Calculations on Ba3CdRe2O9 in P-3m1 with r²SCAN shifted to the HSE06 gap yield a long-wavelength refractive index of 3.07, a high-frequency relative permittivity of 9.44, an optical birefringence (λ → ∞) of 1.298, a 589 nm birefringence of 1.388, a direct optical absorption onset E_onset at 1 μm⁻¹ of 1.34 eV and a theoretical absorption onset energy minus bandgap of 0.09 eV.
Calculations on Cd(NH₃)₂F₂ in C2/m with r²SCAN+rVV10 shifted to the HSE06 gap yield a long-wavelength refractive index of 1.55, a high-frequency relative permittivity of 2.42, a n at 589 nm of 1.57, an optical birefringence (λ → ∞) of 0.031, a 589 nm birefringence of 0.034 and a constringence of 67.
With r²SCAN+U shifted to the HSE06 gap, we obtain for TlMgUBr₆ in P-31c a long-wavelength refractive index of 1.87, a high-frequency relative permittivity of 3.50, a n at 589 nm of 1.94, an optical birefringence (λ → ∞) of 0.020, a 589 nm birefringence of 0.024 and a constringence of 15.
With r²SCAN shifted to the HSE06 gap, we obtain for TiMnIrGe in F-43m a long-wavelength refractive index of 4.36, a high-frequency relative permittivity of 19.0, a n at 589 nm of 5.30, a direct optical absorption onset E_onset at 1 μm⁻¹ of 2.01 eV, a theoretical absorption onset energy minus bandgap of 0.76 eV and a direct optical absorption onset E_onset at 10 μm⁻¹ of 2.50 eV.
With r²SCAN+rVV10 shifted to the HSE06 gap, we obtain for NaHgAs in Fddd a long-wavelength refractive index of 2.85, a high-frequency relative permittivity of 8.14, a n at 589 nm of 3.52, an optical birefringence (λ → ∞) of 0.226, a 589 nm birefringence of 0.329 and a direct optical absorption onset E_onset at 1 μm⁻¹ of 1.93 eV.
With r²SCAN+U shifted to the HSE06 gap, we obtain for Ca3Cu2Ni(PO4)4 in P21 a long-wavelength refractive index of 1.68, a high-frequency relative permittivity of 2.81, a n at 589 nm of 1.70, an optical birefringence (λ → ∞) of 0.065, a 589 nm birefringence of 0.075 and a constringence of 40.
Calculations on BaCu₄SeS₂ in P4/mmm with r²SCAN shifted to the HSE06 gap yield a long-wavelength refractive index of 3.19, a high-frequency relative permittivity of 10.2, a n at 589 nm of 3.49, an optical birefringence (λ → ∞) of 0.077, a 589 nm birefringence of 0.578 and a direct optical absorption onset E_onset at 1 μm⁻¹ of 0.76 eV.
Calculations on CdBeTe2 in Pna21 with r²SCAN+rVV10 shifted to the HSE06 gap yield a long-wavelength refractive index of 2.66, a high-frequency relative permittivity of 7.09, a n at 589 nm of 2.88, an optical birefringence (λ → ∞) of 0.052, a 589 nm birefringence of 0.074 and a direct optical absorption onset E_onset at 1 μm⁻¹ of 2.89 eV.
Calculations on LiAcPuO₅ in C2/c with r²SCAN shifted to the HSE06 gap yield a long-wavelength refractive index of 2.03, a high-frequency relative permittivity of 4.13, a n at 589 nm of 2.12, an optical birefringence (λ → ∞) of 0.083, a 589 nm birefringence of 0.081 and a direct optical absorption onset E_onset at 1 μm⁻¹ of 2.78 eV.
Calculations on K2Na2HgSb2 in R-3m with r²SCAN+rVV10 shifted to the HSE06 gap yield a long-wavelength refractive index of 2.46, a high-frequency relative permittivity of 6.07, a n at 589 nm of 3.04, an optical birefringence (λ → ∞) of 0.747, a 589 nm birefringence of 1.335 and a direct optical absorption onset E_onset at 1 μm⁻¹ of 1.88 eV.
With r²SCAN+rVV10 shifted to the HSE06 gap, we obtain for Hg₂SnBr₆ in P-1 a long-wavelength refractive index of 2.21, a high-frequency relative permittivity of 4.91, a n at 589 nm of 2.38, an optical birefringence (λ → ∞) of 0.190, a 589 nm birefringence of 0.185 and a direct optical absorption onset E_onset at 1 μm⁻¹ of 2.63 eV.
With r²SCAN shifted to the HSE06 gap, we obtain for RbBiF₄ in Pmmn a long-wavelength refractive index of 1.62, a high-frequency relative permittivity of 2.61, a n at 589 nm of 1.64, an optical birefringence (λ → ∞) of 0.016, a 589 nm birefringence of 0.017 and a constringence of 45.
Calculations on TlAg₂InBr₆ in R3 with r²SCAN+rVV10 shifted to the HSE06 gap yield a long-wavelength refractive index of 2.11, a high-frequency relative permittivity of 4.44, a n at 589 nm of 2.20, an optical birefringence (λ → ∞) of 0.004, a 589 nm birefringence of 0.009 and a constringence of 13.
Calculations on TlMn₂SbCl₈ in C2/m with r²SCAN+U+rVV10 shifted to the HSE06 gap yield a long-wavelength refractive index of 1.98, a high-frequency relative permittivity of 3.92, a n at 589 nm of 2.06, an optical birefringence (λ → ∞) of 0.057, a 589 nm birefringence of 0.052 and a constringence of 15.
Calculations on Sr₂Ag(BO₃)₂ in C2/m with r²SCAN shifted to the HSE06 gap yield a long-wavelength refractive index of 2.27, a high-frequency relative permittivity of 5.17, an optical birefringence (λ → ∞) of 1.204, a 589 nm birefringence of 8.936, a direct optical absorption onset E_onset at 1 μm⁻¹ of 2.09 eV and a theoretical absorption onset energy minus bandgap of 0.03 eV.
With r²SCAN+rVV10 shifted to the HSE06 gap, we obtain for C18H18BNO in P-1 a long-wavelength refractive index of 1.81, a high-frequency relative permittivity of 3.27, a n at 589 nm of 1.86, an optical birefringence (λ → ∞) of 0.231, a 589 nm birefringence of 0.259 and a constringence of 22.
With r²SCAN+U+rVV10 shifted to the HSE06 gap, we obtain for CsTlMn₂Cl₆ in C2/c a long-wavelength refractive index of 1.76, a high-frequency relative permittivity of 3.10, a n at 589 nm of 1.79, an optical birefringence (λ → ∞) of 0.032, a 589 nm birefringence of 0.034 and a constringence of 31.
With r²SCAN+U+rVV10 shifted to the HSE06 gap, we obtain for C6H10CoN2O8 in C2/c a long-wavelength refractive index of 1.70, a high-frequency relative permittivity of 2.89, a n at 589 nm of 1.74, an optical birefringence (λ → ∞) of 0.300, a 589 nm birefringence of 0.339 and a constringence of 21.
Calculations on CsNaPbCl₆ in P312 with r²SCAN+rVV10 shifted to the HSE06 gap yield a long-wavelength refractive index of 1.70, a high-frequency relative permittivity of 2.90, a n at 589 nm of 1.76, an optical birefringence (λ → ∞) of 0.003, a 589 nm birefringence of 0.010 and a constringence of 13.
Calculations on KLi₂LaSb₂ in P-3m1 with r²SCAN+rVV10 shifted to the HSE06 gap yield a long-wavelength refractive index of 3.08, a high-frequency relative permittivity of 9.46, a n at 589 nm of 4.78, an optical birefringence (λ → ∞) of 0.096, a 589 nm birefringence of 2.338 and a direct optical absorption onset E_onset at 1 μm⁻¹ of 1.69 eV.
Calculations on Ba₂Ca₂Bi₂S in I4/mmm with r²SCAN shifted to the HSE06 gap+SOC yield a long-wavelength refractive index of 3.23, a high-frequency relative permittivity of 10.4, a n at 589 nm of 3.54, an optical birefringence (λ → ∞) of 0.338, a 589 nm birefringence of 0.499 and a direct optical absorption onset E_onset at 1 μm⁻¹ of 0.49 eV.
With r²SCAN shifted to the HSE06 gap, we obtain for TbTm₃(PO₄)₄ in Cm a long-wavelength refractive index of 1.73, a high-frequency relative permittivity of 3.00, a n at 589 nm of 1.75, an optical birefringence (λ → ∞) of 0.075, a 589 nm birefringence of 0.078 and a constringence of 76.
With r²SCAN shifted to the HSE06 gap, we obtain for K₃Eu(BO₃)₂ in Pnnm a long-wavelength refractive index of 1.65, a high-frequency relative permittivity of 2.73, a n at 589 nm of 1.71, an optical birefringence (λ → ∞) of 0.080, a 589 nm birefringence of 0.123 and a constringence of 10.
With r²SCAN+rVV10 shifted to the HSE06 gap, we obtain for ZrS₂I₂ in P-1 a long-wavelength refractive index of 2.43, a high-frequency relative permittivity of 5.91, a n at 589 nm of 2.74, an optical birefringence (λ → ∞) of 0.087, a 589 nm birefringence of 0.211 and a direct optical absorption onset E_onset at 1 μm⁻¹ of 2.11 eV.